Calculated properties

According to r2SCAN+rVV10, Ag2BiGeSe4 (Pmn21) has an E_f of -0.2 eV/atom.